First-principles data

HSE06 hybrid DFT run on La2CdS2I4 (space group R-3m) finished: calculated Eg^dir = 2.93 eV
HSE06 hybrid DFT run on CuI (space group P3m1) finished: calculated Eg^dir = 2.96 eV [expt.: CuI (sphalerite, F-43m): band gap = 2.95 eV (298 K, direct)]